Simulation summary

CuC₄N₃ [C2/m]
functional: r2SCAN+rVV10
net magnetic moment: 0.00 μB/formula unit